DFT results

monoclinic Ba2La3Te6 (space group #12) by r²SCAN+rVV10 => nearest-neighbour La–Te distance 3.24 Å, nearest-neighbour Ba–Te distance 3.45 Å
monoclinic Rh2Y2Zn (space group #15) by r²SCAN => absolute value of the nuclear quadrupole coupling constant of zinc 19.8 MHz, maximum zinc nuclear quadrupole resonance (NQR) frequency 5.82 MHz
hexagonal O11SrTa4 (space group #182), Ag(Ta) (site 1 of 2), 1/8 substitution by r²SCAN+D3(BJ) => substitutional energy 13.80 eV
cubic AuBiCa2 (space group #225) by r²SCAN => density 7.42 g/cm³, ΔE vs. competing phases 42 meV/atom, atomization energy per atom 3.40 eV/atom, DOS at the Fermi level 0.00 per eV per atom